DFT results

Within r2SCAN, Ta3Nb4W2 (C2/m, No. 12) is found to have an average Bader volume of Ta of 17.3 Å^3, an average Bader volume of Nb of 16.7 Å^3 and an average Bader volume of W of 19.3 Å^3.

Pb3TiO6 (Cmc2_1, No. 36) was studied in r2SCAN with spin–orbit coupling (remark: The undoped crystal's own electrons and holes change the coefficient by 10 μV/K or more up to 10¹⁸ per cm³ at 900 K, and the second set's often at heavier doping and lower temperature too. Those values hang on the gap, and on giving electrons and holes the same relaxation time. r2SCAN usually makes a gap too narrow. HSE06 gives these bands a gap of 1.93 eV), where its Seebeck coefficient along a at zero doping and T = 900 K equals -193 uV/K, its Sb (undoped, 900 K) equals 206 uV/K and its undoped thermopower at 900 K with ∇T along c equals -448 uV/K.

Se-site I (I_Se) (3-fold site) in a sheet of HfSe3 (1 in 48) was studied in r2SCAN (remark: doubtful), where its substitution energy equals 0.48 eV.

Within PBEsol, AgCuGa (Cc, No. 9) is found to have a formation energy per atom of -0.03 eV per atom.

Within r2SCAN, Pt5Ag2ZnB2 (P4/mbm, No. 127) is found to have a reflectance (λ = 450 nm) of 51 %, a reflectance (λ = 550 nm) of 53 %, a reflectance (λ = 633 nm) of 56 % and a reflectance (λ = 650 nm) of 57 %.

Positive charge carriers (holes) in hexagonal CaH2 was studied in r2SCAN with spin–orbit coupling, where its thermopower at 600 K for a doping level of 1e+18 cm⁻³ equals 476 uV/K, its thermopower at 600 K for a doping level of 1e+19 cm⁻³ equals 280 uV/K and its thermopower at 600 K for a doping level of 1e+20 cm⁻³ equals 106 uV/K.

NbSe2Cl2 (P-1, No. 2) was studied in r2SCAN+rVV10 and r2SCAN, where its Fröhlich electron-phonon coupling parameter for holes equals 1.28, its binding energy E_pol of a hole polaron equals 40 meV, its h⁺ polaron eff. mass equals 3.4 mₑ and its mean longitudinal optical phonon energy equals 31 meV.

YPt2Si (Pnma) was studied in r2SCAN, where its average Bader volume of Y equals 13.9 Å^3, its average Bader volume of Pt equals 22.0 Å^3 and its average Bader volume of Si equals 11.9 Å^3.

LaMg (Cmcm, No. 63) was studied in PBEsol (remark: without LO-TO splitting), where its top zone-centre optical mode equals 246 cm-1.

Within HSE06, ScTi4Ni4CuGe5 (Imm2) is found to have a theoretical energy band gap of 0.44 eV.

La4Rh2Ga (Cc, No. 9) was studied in r2SCAN, where its 5d-projected electron count per La site in the occupied bands equals 2.1, its centre of gravity of the occupied La 5d states with respect to the Fermi energy equals -1.87 eV, its 4f-projected electron count per La site in the occupied bands equals 0.2, its centre of gravity of the occupied La 4f states with respect to the Fermi energy equals -1.75 eV, its 4d-projected electron count per Rh site in the occupied bands equals 8.3 and its centre of gravity of the occupied Rh 4d states with respect to the Fermi energy equals -2.57 eV.

Within r2SCAN+rVV10, a (101)-oriented surface of Mg2HgTe3 (Cc, No. 9) is found to have a surface energy per unit area of 0.40 J/m^2.

Within r2SCAN+rVV10, SrLaAgSe3 (Pnma, No. 62) is found to have an energy above the convex hull of 35 meV/atom, an E_coh of 4.69 eV per atom and a density of 5.68 g/cc.

Sr-site Y (Y_Sr) in SrAlF5 (P2_1/c, No. 14) (site 4e at 0.26 0.72 0.54) was studied in r2SCAN with HSE06 band edges, where its number of unpaired electrons per defect of charge +1 equals 0.00, its number of unpaired electrons per defect of charge 0 equals 1 and its number of unpaired electrons per defect of charge -1 equals 0.00.

BiGaTe (Pm) (at 300 K) was studied in r2SCAN+rVV10, where its median group speed of heat-carrying modes in the direction of best heat conduction equals 1.1 km/s and its median phonon lifetime (heat-carrying modes, κ_max direction) equals 26 ps.

Ca7RuN6 (Pbcn, No. 60) was studied in r2SCAN, where its electron effective mass for density of states calculations equals 6.8 mₑ, its effective density of states in the conduction band at 300 K equals 4.4e+20 per cm³, its ΔE to next CB equals 0.00 eV, its hole effective mass equals 1.7 mₑ, its valence-band density-of-states effective mass equals 2.9 mₑ and its valence band effective density of states Nv at 300 K equals 1.2e+20 per cm³.